First-principles data

cubic Ir1 Sn1 Tc1 Ti1 (No. 216)
functional: HSE06
calculated band gap: 0.79 eV

orthorhombic F1 Nd1 O1 (No. 62)
functional: HSE06
remark: 4f levels left out
calculated band gap: 6.51 eV

triclinic Ga11 O48 Ti2 V11 (No. 1)
functional: r²SCAN
calculated band gap: 2.14 eV

monoclinic O4 Sc1 Ta1 (No. 12)
functional: optB86b-vdW
calculated band gap: 3.64 eV

orthorhombic Cl4 Cs3 In1 (No. 63)
functional: r2SCAN+rVV10
calculated band gap: 3.49 eV

cubic Ca2 Ni1 O6 W1 (No. 225)
functional: r2SCAN+U
calculated band gap: 3.45 eV

rhombohedral B2 O6 Pd1 Zn1 (No. 148)
functional: HSE06
calculated band gap: 3.33 eV

monoclinic At1 Ca2 N2 (No. 15)
functional: HSE06
calculated band gap: 0.91 eV